DFT results

With HSE06, we obtain for Sb incorporated on the Sn sublattice (Sb_Sn) in SnGe5SeTe5 (space group P1, no. 1) (1 in 4) a calculated largest E_g near the Fermi energy of 0.625 eV and a calculated HOMO-LUMO gap of 0.000 eV.
With r2SCAN, we obtain for Gd2In (space group P63/mmc) a rigidity modulus of 26.0 GPa, a Young's modulus of 67.3 GPa, a Poisson ratio (ν) of 0.29, a density ρ of 8.23 g/cc, a modulus of hydrostatic compression of 53.8 GPa and a universal anisotropy index A^U of 0.44.
With r2SCAN, we obtain for Rh5Ir4 (space group I4/mmm, no. 139) a formation enthalpy of -0.02 eV/atom.
With HSE06, we obtain for Bi5O7F (space group P-1) a calculated direct gap E_g^dir of 3.79 eV, a calculated band gap including spin-orbit coupling of 3.48 eV and a calculated spin-orbit-corrected direct band-gap energy of 3.58 eV.
With r2SCAN, we obtain for ZnBe2Te3 (space group Cc, no. 9) (at 600 K) a lattice thermal conductivity along the a axis within a single 100 nm grain of 4.2 W/m-K, a lattice thermal conductivity κ_L of an individual 100 nm crystallite along the b axis of 3.7 W/m-K and a phonon thermal conductivity in the c direction inside one 100 nm grain of 4.3 W/m-K.
With r2SCAN, we obtain for Ca2Ni4ZnGe3 (space group P-4m2, no. 115) a Ni 3d PDOS per atom integrated over occupied states of 9.0, a barycentre of the filled part of the Ni 3d band referenced to the Fermi energy of -1.96 eV, a Zn 3d PDOS per atom integrated over occupied states of 10, a barycentre of the filled part of the Zn 3d band referenced to the Fermi energy of -7.45 eV, a Ge 4s PDOS per atom integrated over occupied states of 1.6 and a barycentre of the filled part of the Ge 4s band referenced to the Fermi energy of -9.05 eV.
Calculations on Ta3Cr3N (space group Fd-3m) with r2SCAN yield a root-mean-square displacement of Ta along one axis at 0 K of 0.027 Å, a root-mean-square displacement of Cr along one axis at 0 K of 0.038 Å and a root-mean-square displacement of N along one axis at 0 K of 0.048 Å.
With r²SCAN with spin–orbit coupling, we obtain for Ag3CuS2 (space group I41/a, no. 88) (remark: The undoped crystal's own electrons and holes change the coefficient by 10 μV/K or more up to 10¹⁸ per cm³ at 900 K, and the second set's often at heavier doping and lower temperature too. Those values hang on the gap, and on giving electrons and holes the same relaxation time. r2SCAN usually makes a gap too narrow. HSE06 gives these bands a gap of 1.94 eV) an intrinsic σ/τ along the a axis at 900 K of 0.0051 ×10¹⁸ per Ω m s and a σ_cc/τ at zero doping and T = 900 K of 0.0048 ×10¹⁸ per Ω m s.